1. tetragonal AlPt₁₂Cr₃ (P4/mmm): r2SCAN net moment 9.17 μB per formula unit
2. CuGePS (Pca21): r2SCAN+rVV10 net moment per formula unit 0.00 μB
3. tetragonal Bi₂CdEuRb₂ (P4̄m2): r2SCAN+rVV10 net magnetic moment 0.00 μB/formula unit
4. PbSnTe2 (Pmc21): r2SCAN+rVV10 total spin moment 0.00 μB per formula unit
5. Li2O (Pnma): PBE total magnetic moment per formula unit 0.00 μB
6. hexagonal PtCo₄Fe (P6̄): r2SCAN total magnetic moment 10.4 μB per formula unit
7. CuFeO2 (I213): r2SCAN+U total spin moment per formula unit 0.00 μB
8. orthorhombic Dy₂CaBaSe₄S (Cmc2₁): PBE (remark: 4f moments left out) magnetic moment per formula unit 0.00 μB